First-principles data

Formula	Space group	Method	Result
YAlO3 (yttrium orthoaluminate)	R-3c	r2SCAN	calculated min. direct gap 5.71 eV
LiMnSb	P4/nmm	HSE06	calculated min. direct gap 1.80 eV; bandgap calculated with spin–orbit coupling (SOC) 1.19 eV